Calculated properties

Task: estimate the HSE result for MgSiO3 post-perovskite [Cmcm].
Answer: cell volume V 161.8 Å³ and number of atoms in the cell 20

Q: What does MACE-MPA-0 (machine-learned potential) give for SnSi₅ [P3̄m1]?
A: The cell volume V is 273.6 Å³ and the number of atoms in the cell is 12.

Task: estimate the PET-OMat-S (machine-learned potential) result for SrCaPt₂Zn [Imm2].
Answer: cell volume V 227.8 Å³ and number of formula units Z 2

Q: What does GGA-PBE give for KZn₄(BO₃)₃ [P2/c]?
A: The cell volume V (Z = 2) is 452.5 Å³ and the volume per atom is 13.31 Å³.

Q: What does r²SCAN+D3(BJ) give for ordered SbSe₁.₅S₀.₅ [Cm]?
A: The cell volume V (12 atoms) is 329.0 Å³.

Task: estimate the GGA-PBE result for C14 WBe₂ [P6₃/mmc].
Answer: cell volume V 125.9 Å³ and number of formula units Z 4

Q: What does r²SCAN give for Ba₂₄CrHf₅O₃₆ [P1̄]?
A: The cell volume V is 1195 Å³ and the number of formula units Z is 1.

Q: What does r²SCAN give for SrZrN₂ [R3̄m]?
A: The cell volume V (hexagonal axes) is 175.4 Å³ and the number of formula units Z is 3.

Task: estimate the r²SCAN result for MgZn₄Se₅ [P3m1].
Answer: cell volume V 468.8 Å³, number of formula units Z 2 and volume per atom 23.44 Å³

Q: What does GGA-PBEsol give for Li₂PbPAs [P4mm]?
A: The cell volume V is 104.7 Å³ and the number of atoms in the cell is 5.

Task: estimate the r²SCAN+U result for ZnNiSi₂O₆ [C2/c].
Answer: cell volume V (Z = 4) 430.8 Å³

Q: What does r²SCAN give for ZnSe [Fm-3m]?
A: The cell volume V (8 atoms) is 150.2 Å³ and the volume per atom is 18.78 Å³.

Task: estimate the r²SCAN result for LiBa2PtO6 [P4/mmm].
Answer: cell volume V 133.4 Å³ and number of atoms in the cell 10

Q: What does PET-OMat-S (machine-learned potential) give for Ca₃In₆BiSb₂ [C2/m]?
A: The cell volume V (24 atoms) is 673.8 Å³.

Q: What does MACE-MPA-0+D3(BJ) (machine-learned potential) give for beta-InSe [P63/mmc]?
A: The cell volume V is 242.8 Å³ and the number of atoms in the cell is 8.

Q: What does PBE+D3(BJ) give for AlB₃As₄ [C2/m]?
A: The cell volume V (32 atoms) is 502.0 Å³.

Task: estimate the r²SCAN+U result for VP₂O₇ [I2₁2₁2₁].
Answer: cell volume V 514.8 Å³ and number of formula units Z 4

Q: What does HSE give for YLuTa2O8 [I-4]?
A: The cell volume V is 291.5 Å³ and the number of formula units Z is 2.

Q: What does r²SCAN give for kagome FeSn [P6/mmm]?
A: The cell volume V (Z = 3) is 110.2 Å³ and the volume per atom is 18.37 Å³.

Q: What does DFT-LDA give for BiTe [Fm3̄m]?
A: The cell volume V is 259.1 Å³ and the number of formula units Z is 4.

Q: What does BLYP give for Ca₂Rh₃P [R3̄m]?
A: The cell volume V (hexagonal axes) is 325.6 Å³ and the number of formula units Z is 3.

Q: What does GGA-PBEsol give for BiRuFe₂O₆ [R3]?
A: The cell volume V (hexagonal axes, 30 atoms) is 340.3 Å³.

Q: What does PET-MAD-S 1.6+D3(BJ) (machine-learned potential) give for Ag2InGaS4 [I-4]?
A: The cell volume V is 362.1 Å³, the number of atoms in the cell is 16 and the volume per atom is 22.63 Å³.

Q: What does r²SCAN+SOC give for Zr₄TiC₅ [I4/mmm]?
A: The cell volume V is 251.1 Å³ and the number of formula units Z is 2.